DFT-r2SCAN predicts that CuPtPdHf (space group I-4m2) has a ⟨V_Bader⟩(Hf) of 12.1 Å3, a ⟨V_Bader⟩(Pd) of 16.8 Å3, a ⟨V_Bader⟩(Pt) of 20.1 Å3 and a ⟨V_Bader⟩(Cu) of 12.4 Å3.

DFT-r2SCAN predicts that Sn3PtSr (space group I4mm) has a mass per unit volume of 8.069 g/cc, a mean nearest-neighbor separation of 2.824 Å, a unit-cell parameter a of 4.846 Å, a c-axis lattice parameter of 11.20 Å and a mean radius of the first coordination shell around the tin site of 2.900 Å.